Q: What does r2SCAN + SOC give for C₃H₉AlCl₃P in P2₁/m?
A: The hole-band spin splitting is 0.00 meV, the valence-band spin-splitting coefficient α is 0.00 eV Å, the spin-splitting energy ΔE (CB) is 0.00 meV and the spin-splitting coefficient α for conduction electrons is 0.00 eV Å.

Q: What does DFT (r2SCAN) give for Ti₂MoIr in P4/mmm?
A: The mean Bader charge on titanium atoms is 1.33 e, the mean Bader charge on molybdenum atoms is -0.68 e and the mean Bader charge on iridium atoms is -1.99 e.

Task: estimate the hybrid DFT (HSE06) result for palladium on the platinum site (Pd_Pt) in Y₄Rh₃Pt in P4/mmm (1 out of 4) (remark: doubtful: it includes the strain energy of another functional's geometry).
Answer: substitutional energy 0.6 eV

Task: estimate the r2SCAN+rVV10 result for C₉H₁₀BF₄NO₂ in P1̄.
Answer: m_h* along [101] 2.3 mₑ and effective mass of holes in a direction inclined at 19° to [101̄] 9.7 mₑ

Q: What does DFT (r2SCAN) give for AlCr₄S₈ in F4̄3m?
A: The average second-order on-site IFC of Al atoms is 179 N/m, the average second-order on-site IFC of Cr atoms is 155 N/m and the average second-order on-site IFC of S atoms is 139 N/m.

Task: estimate the DFT (r2SCAN) result for K2UO2S2 in C2/m.
Answer: E_hull 0.0 meV per atom, cohesive energy 4.99 eV atom⁻¹, calculated density 4.24 g/cm3 and ΔE_f with SOC -2.328 eV atom⁻¹

Task: estimate the DFT (r2SCAN) result for YNi₄Al in Cmmm.
Answer: R at λ = 450 nm 55 %, R at λ = 550 nm 62 %, R at λ = 633 nm 63 % and R at λ = 650 nm 64 %

Q: What does DFT (r2SCAN) give for CdZnSeTe in R3m (+0.8% (101̄0) biaxial strain)?
A: The cell volume per atom is 29 Å^3/atom.

Task: estimate the hybrid DFT (HSE06) result for Fr₃HBrCl in C2/m.
Answer: computed band gap 3.5 eV

Task: estimate the DFT (r2SCAN) result for Y₂Au₃Al₄Si in P4̄m2.
Answer: bare Drude plasma energy 4.79 eV, smallest principal value of unscreened ħω_p 3.33 eV, first (lowest) plasmon energy 14.28 eV, solar-weighted absorptance of an optically thick sample 40 %, visible light transmittance of a 10 nm film 24 % and spectral width of the indefinite-permittivity range 0.00 eV

Q: What does r2SCAN+rVV10 with HSE06 band edges give for the Au₂O₃(010)/YAlO₃(100) interface, coincidence cell 2?
A: The valence band offset E_v(film) − E_v(substrate) is 0.844 eV and the conduction band offset E_c(film) − E_c(substrate) is -4.01 eV.

Task: estimate the DFT (r2SCAN) result for high-pressure delta-vanadium pentoxide (+4.5% (010) biaxial strain).
Answer: lowest q = 0 optical phonon frequency ν_opt (minus sign if imaginary) 48.89 cm⁻¹, mean electronic dielectric constant ε_∞ 7.421 and zero-frequency electronic refractive index (directional average) 2.724
In experiments on unstrained V2O5 (Pmmn), the electronic permittivity is 4 and the refractive index is 2.42.

Task: estimate the PBEsol0 result for Li2Cu6ZrTiTe8 in F-43m.
Answer: threshold energy for strong absorption (10 per micrometer) 3.029 eV, power reflection coefficient at 589 nm 24.01 %, n at 589 nm 2.922, imaginary refractive index (589 nm) 0.000, n at 193 nm 2.183 and imaginary refractive index (193 nm) 1.701

Q: What does r2SCAN+rVV10 give for BaAu₂BiP in P2₁/m?
A: The bare Drude plasma energy is 3.84 eV, the smallest principal value of unscreened ħω_p is 0.82 eV, the first (lowest) plasmon energy is 11.13 eV, the solar-weighted absorptance of an optically thick sample is 50 %, the visible light transmittance of a 10 nm film is 26 % and the spectral width of the indefinite-permittivity range is 0.90 eV.

Task: estimate the DFT (r2SCAN) result for SrBiO₂Br in Cmcm (at 300 kelvin).
Answer: κ_ph 3.3 W m-1 K-1, phonon thermal conductivity of the isotopically pure crystal 3.3 W m-1 K-1, lattice thermal conductivity at a grain size of 100 nm 2.7 W m-1 K-1, thermal diffusivity of the lattice 1.9 mm²/s, C_V per unit volume 1.72 MJ/(m³ K) and heat-capacity-weighted anharmonic phonon linewidth as a percentage of frequency 2.3

Task: estimate the DFT (r2SCAN) result for Ca3Ni4Sn4 in I-43m.
Answer: real permittivity ε′ at 633 nm -1.0 and ε_2 at 633 nm 15

Task: estimate the HSE06 on a learned potential's paths result for zinc vacancy migration in Bi₂ZnO₅ in Pbca (ion charge: 2, path: the easiest).
Answer: migration energy 0.94 eV

Task: estimate the DFT (r2SCAN) result for Sr3Rh7Sn2 in R-3m.
Answer: cell volume per atom 20 Å^3/atom

Task: estimate the hybrid DFT (HSE06) result for CoZr₂S₄ in Cm.
Answer: computed band gap 0.2 eV

Task: estimate the r2SCAN+rVV10 result for Cu₂Nb₃Se₆ in Cmc2₁.
Answer: formation energy from the elements -0.8 eV atom⁻¹

Q: What does DFT (r2SCAN) give for MgNb₂Ir₃Sb₃ in Cc?
A: The elastic tensor component C11 is 264 GPa, the elastic tensor component C12 is 115 GPa, the elastic tensor component C13 is 109 GPa, the elastic tensor component C22 is 261 GPa, the elastic tensor component C23 is 114 GPa and the elastic tensor component C33 is 267 GPa.

Task: estimate the r2SCAN+rVV10 result for La₃Ag₃Bi₄ in I4̄3d.
Answer: E_hull 38 meV per atom, cohesive energy 4.00 eV atom⁻¹, calculated density 9.44 g/cm3 and ΔE_f with SOC -0.739 eV atom⁻¹

Q: What does DFT (r2SCAN) give for Nb₅Ir₇ in Pmm2?
A: The number of 4d electrons per niobium atom in filled states is 4.2, the occupied Nb 4d band center relative to the Fermi level is -2.88 eV, the number of 5d electrons per iridium atom in filled states is 7.9 and the occupied Ir 5d band center relative to the Fermi level is -3.42 eV.

Q: What does DFT (r2SCAN) give for Hf₃Pd₄Bi₂Sb₂ in I4̄2m (at 300 kelvin)?
A: The median mean free path (MFP) of heat-conducting phonons is 100 nm, the median velocity of the phonons responsible for heat conduction is 1.9 km s⁻¹ and the median lifetime of heat-carrying phonons is 49 ps.